DFT results

Calculations on 3C-silicon carbide with PBE yield a unit cell volume of 85.08 Å³ and a number of formula units Z of 4.
With r2SCAN, we obtain for NaLiVF6 in P312, no. 149 a cell volume V of 99.71 Å³, a number of atoms in the cell of 9 and a volume per atom of 11.08 Å³.
With r2SCAN, we obtain for vanadium(V) oxide in Pnma, no. 62 a unit cell volume (Z = 4) of 358.1 Å³ and a volume per atom of 12.79 Å³.
Calculations on InGa4As4Sb in Cm, no. 8 with PBEsol yield a volume of the unit cell of 496.6 Å³, a number of formula units Z of 2 and a volume per atom of 24.83 Å³.
Calculations on CsNpCuS3 in Cmcm, no. 63 with LDA yield a conventional cell volume of 572.7 Å³, a number of atoms in the cell of 24 and a volume per atom of 23.86 Å³.
With r2SCAN+D4, we obtain for hexasulfur monoxide in P21, no. 4 a unit cell volume (Z = 2) of 318.2 Å³ and a volume per atom of 22.73 Å³.
Calculations on YCuSnSe3 in Ama2, no. 40 with BEEF-vdW yield a unit cell volume (Z = 4) of 608.7 Å³.
Calculations on AuLi3 in Pm-3m, no. 221 with r2SCAN yield a volume of the unit cell (4 atoms) of 61.84 Å³ and a volume per atom of 15.46 Å³.